Within r2SCAN with HSE06 band edges, an O vacancy defect in CaTi2O4-type Al<sub>2</sub>MgO<sub>4</sub> (8f site at (0, 0.27, 0.61)) (remark: further charges may be stable) is found to have a FWHM at room temperature of the luminescence from electron capture by a centre of charge +2 of 0.88 eV.

Within r2SCAN with HSE06 band edges, a native Zn interstitial in ordered Mg<sub>0.8</sub>Zn<sub>0.2</sub>O [C2/m, No. 12] (remark: further charges may be stable) is found to have a PL FWHM (300 K, hole capture, initial charge +1) of 0.74 eV.

A Sr vacancy defect in Sr<sub>3</sub>P<sub>6</sub>O<sub>6</sub>N<sub>8</sub> [P-3, No. 147] (Wyckoff position 2d (1/3, 2/3, 0.12)) was studied in r2SCAN with HSE06 band edges, where its FWHM at room temperature of the luminescence from electron capture by a centre of charge -1 equals 0.71 eV.

A native Pr interstitial in PrCsS<sub>2</sub> [R-3m, No. 166] was studied in r2SCAN+rVV10 with HSE06 band edges, where its PL FWHM (300 K, hole capture, initial charge +2) equals 0.31 eV.

Substitutional Si on the As site in alarsite (AlAsO<sub>4</sub>) was studied in r2SCAN with HSE06 band edges (remark: further charges may be stable), where its FWHM at room temperature of the luminescence from electron capture by a centre of charge 0 equals 0.77 eV.

Substitutional Zr on the Y site in Y<sub>2</sub>Te<sub>3</sub> [R-3m, No. 166] was studied in r2SCAN+rVV10 with HSE06 band edges (remark: further charges may be stable), where its PL FWHM (300 K, hole capture, initial charge 0) equals 0.23 eV.

Within r2SCAN with HSE06 band edges, Be on B's site in Tm4O4(BO3)Cl [P21/c] is found to have a FWHM at room temperature of the luminescence from electron capture by a centre of charge 0 of 0.73 eV.

Se on the Al site in Al<sub>2</sub>Se<sub>3</sub> [Cc, No. 9] (4a position with (x, y, z) = (0.03, 0.25, 0.5)) was studied in r2SCAN+rVV10 with HSE06 band edges, where its FWHM at room temperature of the luminescence from electron capture by a centre of charge 0 equals 0.41 eV.

Nb on Mo's site in Ba2MgMoO6 [Fm-3m] was studied in r2SCAN with HSE06 band edges, where its FWHM at room temperature of the luminescence from electron capture by a centre of charge 0 equals 0.59 eV.

Substitutional Ru on the In site in bixbyite In<sub>2</sub>O<sub>3</sub> (8a position with (x, y, z) = (0, 0, 0)) was studied in HSE06, where its FWHM at room temperature of the luminescence from electron capture by a centre of charge +2 equals 0.54 eV.

Within r2SCAN with HSE06 band edges, Cu in an interstitial position in rhombohedral GaF<sub>3</sub> (remark: further charges may be stable) is found to have a FWHM at room temperature of the luminescence from electron capture by a centre of charge +2 of 0.81 eV.

Substitutional La on the Ca site in scheelite WCaO<sub>4</sub> was studied in r2SCAN with HSE06 band edges (remark: further charges may be stable), where its PL FWHM (300 K, hole capture, initial charge 0) equals 0.69 eV.

Within r2SCAN+rVV10 with HSE06 band edges, a native Hg interstitial in Hg<sub>2</sub>GeO<sub>4</sub> [Fddd, No. 70] (remark: further charges may be stable) is found to have a PL FWHM (300 K, hole capture, initial charge 0) of 0.42 eV.

Within r2SCAN+rVV10 with HSE06 band edges, substitutional Mg on the Al site in CH<sub>10</sub>AlFN<sub>2</sub>O<sub>6</sub>P<sub>2</sub> [Cmcm, No. 63] (remark: further charges may be stable) is found to have a FWHM at room temperature of the luminescence from electron capture by a centre of charge 0 of 0.96 eV.

N on the Al site in ordered Sc<sub>0.125</sub>Al<sub>0.875</sub>N [Cm, No. 8] (2a position with (x, y, z) = (0.51, 0, 0.01)) was studied in HSE06, where its PL FWHM (300 K, hole capture, initial charge -1) equals 0.75 eV.

Ar in an interstitial position in t-ZrO<sub>2</sub> was studied in r2SCAN with HSE06 band edges (remark: further charges may be stable), where its PL FWHM (300 K, hole capture, initial charge -1) equals 0.46 eV.